With DFT (LDA), we obtain for HfZr2WN4 (P2/m) a density of states within about 0.2 eV of the Fermi level of 0.334 states/eV per atom.

Calculations on Zn3NbTi2 (P4/mmm) with AM05 yield a density of states within about 0.2 eV of the Fermi level of 0.931 states/eV per atom.

Calculations on the (100) facet of BiVO3 (Pnma) (5.6 Å film) with DFT (PBEsol) yield a density of states within about 0.2 eV of the Fermi level of 0.406 states/eV per atom, a spin polarisation near the Fermi level of 90.02 % and a largest spin moment on one atom of 0.909 μB.

With MN15-L, we obtain for Al2PtNb (P4/mmm) (+1.5% uniaxial strain along [001], other dimensions held) a density of states within about 0.2 eV of the Fermi level of 0.400 states/eV per atom and a mean Fermi velocity of 4.876 10⁵ m/s.

With r²SCAN+SOC, we obtain for Al7Cu (Pmmm) (on the lattice of AgAl7) a density of states within about 0.2 eV of the Fermi level of 0.370 states/eV per atom.

Calculations on PtReHf2 (P4/mmm) with DFT (r2SCAN) yield a density of states within about 0.2 eV of the Fermi level of 0.453 states/eV per atom, a mean Fermi velocity of 5.081 10⁵ m/s, a Poisson's ratio (Hill average) of 0.319, a longitudinal speed of sound in a polycrystal of 4.303 km/s, a transverse speed of sound in a polycrystal of 2.219 km/s and an elastic Debye temperature of 283.8 K.

Calculations on the (110) facet of PtCo4 (I4/m) (8.0 Å film) with hybrid DFT (HSE06) yield a density of states within about 0.2 eV of the Fermi level of 0.261 states/eV per atom, a spin polarisation near the Fermi level of -10.97 % and a largest spin moment on one atom of 2.433 μB.

With r²SCAN+rVV10, we obtain for CoPdNi4 (Cmmm) (+2.25% biaxial strain in the (001) plane, other dimensions held) a density of states within about 0.2 eV of the Fermi level of 1.089 states/eV per atom, a spin polarisation near the Fermi level of -70.97 % and a largest spin moment on one atom of 2.142 μB.

Calculations on AgCu3Zr2Si4 (C222) with DFT (r2SCAN) yield a density of states within about 0.2 eV of the Fermi level of 0.215 states/eV per atom.

Calculations on Al3Pt2 (P-3m1) with hybrid DFT (HSE06) yield a density of states within about 0.2 eV of the Fermi level of 0.158 states/eV per atom.

Calculations on SbSe2 (P-3m1) with rVV10 (remark: doubtful: it relaxed to a cell whose proportions differ from the given one's by over 8%) yield a density of states within about 0.2 eV of the Fermi level of 0.675 states/eV per atom and a mean Fermi velocity of 5.066 10⁵ m/s.

Calculations on Ti2TaAl3 (Cmmm) with DFT (r2SCAN) yield a density of states within about 0.2 eV of the Fermi level of 0.597 states/eV per atom.

Calculations on YScGa (P4/nmm) (on the lattice of YScSn) with DFT (r2SCAN) yield a density of states within about 0.2 eV of the Fermi level of 1.159 states/eV per atom, a Drude plasma energy (mean over directions) of 2.258 eV, a Drude plasma energy (in the basal plane) of 2.458 eV, a Drude plasma energy (along c) of 1.792 eV, a resistivity times mean free path, ρλ (mean over directions) of 22.12 10⁻¹⁶ Ω m² and a resistivity times mean free path, ρλ (in the basal plane) of 19.18 10⁻¹⁶ Ω m².

Calculations on Ga2V6C (I4/mmm) with DFT (LDA) (remark: doubtful: the cell's symmetry or starting geometry may have kept it from a lower structure) yield a density of states within about 0.2 eV of the Fermi level of 0.866 states/eV per atom.

Calculations on SnCrSrBaO6 (F-43m) (+3% biaxial strain in the (001) plane, other dimensions held) with DFT (PBEsol) yield a density of states within about 0.2 eV of the Fermi level of 0.494 states/eV per atom, a spin polarisation near the Fermi level of 100 %, a largest spin moment on one atom of 1.949 μB, an energy relative to the unstrained cell of 24.45 meV/atom and a mean in-plane stress, positive in tension of 9.929 GPa.

With r²SCAN+SOC, we obtain for MoNbTi2N4 (P-6m2) a density of states within about 0.2 eV of the Fermi level of 0.608 states/eV per atom.

Calculations on Pd2LaCaAs2 (P-3m1) (on the lattice of BaLaPd2As2) with MS-PBEl yield a density of states within about 0.2 eV of the Fermi level of 0.234 states/eV per atom.

With DFT (r2SCAN), we obtain for FeTa5 (P4/mmm) (+2.4% biaxial strain in the (100) plane) a density of states within about 0.2 eV of the Fermi level of 0.894 states/eV per atom, a spin polarisation near the Fermi level of 8.13 %, a largest spin moment on one atom of 1.759 μB, an energy relative to the unstrained cell of 15.11 meV/atom and a mean in-plane stress, positive in tension of 5.641 GPa.

Calculations on Hf2Nb2N3 (I4/mmm) with optPBE-vdW yield a density of states within about 0.2 eV of the Fermi level of 0.442 states/eV per atom.

Calculations on CoRhCaP2 (I-4m2) with DFT (LDA) yield a density of states within about 0.2 eV of the Fermi level of 0.699 states/eV per atom and a largest spin moment on one atom of 0.000 μB.

With DFT (r2SCAN), we obtain for MoTiSeTe3 (P3m1) a density of states within about 0.2 eV of the Fermi level of 0.216 states/eV per atom.

With SG4, we obtain for V8W (I4/mmm) a density of states within about 0.2 eV of the Fermi level of 1.559 states/eV per atom.

With DFT (LDA), we obtain for PdV3Ti2 (R-3m) a density of states within about 0.2 eV of the Fermi level of 0.855 states/eV per atom.

Calculations on Co2LaB2 (I4/mmm) (at 6 GPa) with DFT (PBEsol) yield a density of states within about 0.2 eV of the Fermi level of 0.421 states/eV per atom, a Drude plasma energy (mean over directions) of 4.079 eV, a Drude plasma energy (in the basal plane) of 3.646 eV, a Drude plasma energy (along c) of 4.831 eV, a resistivity times mean free path, ρλ (mean over directions) of 13.08 10⁻¹⁶ Ω m² and a resistivity times mean free path, ρλ (in the basal plane) of 15.86 10⁻¹⁶ Ω m².

With hybrid DFT (HSE06), we obtain for Al5Ag3 (Pmm2) a density of states within about 0.2 eV of the Fermi level of 0.251 states/eV per atom.

Calculations on ordered Ir2Ge0.5Si0.5 (P4/mmm) (on the lattice of Ni4GeSi) with DFT (LDA) yield a density of states within about 0.2 eV of the Fermi level of 0.607 states/eV per atom.

With DFT (LDA), we obtain for AlMnLa2O6 (R-3) a density of states within about 0.2 eV of the Fermi level of 0.301 states/eV per atom, a spin polarisation near the Fermi level of 100 % and a largest spin moment on one atom of 3.744 μB.

Calculations on H-phase AlTi2N (+0.5% biaxial strain in the (0001) plane) with DFT (r2SCAN) yield a density of states within about 0.2 eV of the Fermi level of 0.454 states/eV per atom, an energy relative to the unstrained cell of 0.688 meV/atom and a mean in-plane stress, positive in tension of 1.735 GPa.

Calculations on GaRh2Mn (Fm-3m) (-1.5% uniaxial strain along [001]) with r²SCAN+rVV10 yield a density of states within about 0.2 eV of the Fermi level of 0.575 states/eV per atom, a mean Fermi velocity of 3.124 10⁵ m/s, a spin polarisation near the Fermi level of 65.33 %, a largest spin moment on one atom of 3.805 μB, an energy relative to the unstrained cell of 1.859 meV/atom and a uniaxial stress, positive in tension of -3.045 GPa.

With r²SCAN+rVV10, we obtain for VZrSe4 (P2/m) a density of states within about 0.2 eV of the Fermi level of 0.359 states/eV per atom, a spin polarisation near the Fermi level of 65.31 % and a largest spin moment on one atom of 1.462 μB.

Calculations on the (100) facet of Ni4Pt5Co4 (I4/m) (9.4 Å film) with DFT (r2SCAN) yield a density of states within about 0.2 eV of the Fermi level of 0.842 states/eV per atom, a spin polarisation near the Fermi level of -62.30 % and a largest spin moment on one atom of 2.305 μB.

With vdW-DF-C09, we obtain for Lu2CuAu (Fm-3m) a density of states within about 0.2 eV of the Fermi level of 0.482 states/eV per atom and a mean Fermi velocity of 5.056 10⁵ m/s.